Calculated properties

| Compound | Symmetry | Method | Result |
|---|---|---|---|
| tetragonal Cd2AuAlS4 | #121 | r²SCAN | net spin moment 0.00 μB per atom |
| tetragonal CuAgZn6 | #123 | r²SCAN | calculated band gap 0.00 eV |